Calculated properties

L10 PdAg | r2SCAN | magnetic moment per atom 0.00 μB per atom
MoPtNi2 intermetallic in Pmm2 | GAM | calculated energy gap 0.00 eV
PuRhHg intermetallic in Cmcm | r2SCAN | volume-specific absorption cross-section σ_abs/V of a small sphere in H₂O (400–700 nm) 15 μm²/μm³ | volume-specific absorption cross-section σ_abs/V of a small sphere in H₂O (700–1350 nm) 4.5 μm²/μm³
a-Si22.4La10.2Ti2.5O65 | r2SCAN (remark: a learned potential made the glass) | formation energy E_f -3.169 eV per atom
tin telluride (Sn2Te3) in R-3m | SCAN+rVV10 | average volume per atom 31.5 Å3/atom
Hf3Fe2In3 intermetallic in P-62m | r2SCAN | spectral reflectance R(λ) at 450 nm 52 % | spectral reflectance R(λ) at 550 nm 48 % | spectral reflectance R(λ) at 633 nm 55 % | spectral reflectance R(λ) at 650 nm 55 %
Cr3Co2SiC in Fd-3m | PBEsol | magnetic moment per atom 0.33 μB per atom
zinc hafnium oxide (Zn2HfO4) in C2/m | r2SCAN | valence-band hole effective mass at an angle of 30° to the reciprocal axis c* 1.2 mₑ | hole effective mass along b 1.9 mₑ | hole effective mass at 30° from the a axis 2.0 mₑ